Computed values

| Crystal | Symmetry | Method | Result |
|---|---|---|---|
| BaV2O6·H2O | P2_12_12_1, orthorhombic | HSE06+D3 | volume of the unit cell 633.1 Å³; number of atoms in the cell 48; volume per atom 13.19 Å³ |
| Rb4ZrTiAs4 | I222, orthorhombic | DFT-r2SCAN | volume of the unit cell (20 atoms) 713.5 Å³; volume per atom 35.68 Å³ |